Q: What does r2SCAN+rVV10 give for F-43m SiC(110) on Fd-3m Ge(100)?
A: The W_sep is 2.28 J/m², the shortest nearest-neighbor distance across the interface is 2.01 Å and the interface dipole Δ is 0.538 eV.

Q: What does r²SCAN give for SrLaSn2 (space group P4/mmm)?
A: The formation energy is -0.74 eV/atom.

Task: estimate the r2SCAN+rVV10 result for a-(SnO₂)₀.₆₂₉(Ga₂O₃)₀.₁₄₃(SiO₂)₀.₂₂₉ (remark: a learned potential made the glass).
Answer: density 5.502 g/cm^3, modulus of elasticity in tension 120.508 GPa, average cation coordination number 5.234, average bond length d_avg 1.967 Å and formation energy relative to the pure elements -2.024 eV/atom

Q: What does r²SCAN give for Ca2(CN2)F2 (space group P-3m1) (at 600 K)?
A: The κ_lat is 3.3 W/mK, the κ_lat without phonon-isotope scattering is 3.3 W/mK, the polycrystalline lattice thermal conductivity (100 nm grain size) is 3.0 W/mK, the phonon thermal diffusivity is 1.3 mm²/s, the heat capacity at constant volume (Cv) is 2.61 MJ/(m³ K) and the heat-capacity-weighted anharmonic phonon linewidth as a percentage of frequency is 4.9.